DFT results

According to r2SCAN meta-GGA, Co4Sc5Zr in P4/mmm (elements: metals) has a formation energy of the most stable exchange antisite pair of -0.09 eV.
According to r²SCAN+rVV10, GeTe3 in Pmm2 has a formation energy of the most stable exchange antisite pair of 0.42 eV.
According to r²SCAN+rVV10, Mg4PoSe3 in R3m has a formation energy of the most stable exchange antisite pair of 5.30 eV.
According to r2SCAN meta-GGA, Au4La3Li4 in Immm has a formation energy of the most stable exchange antisite pair of 0.92 eV.
At the r2SCAN meta-GGA level, Bi2MnTi4 in I4/mcm (elements: metals) shows a formation energy of the most stable exchange antisite pair of 1.74 eV.
At the r2SCAN meta-GGA level, CuGa3P2Se2 in P-4m2 shows a formation energy of the most stable exchange antisite pair of 0.53 eV.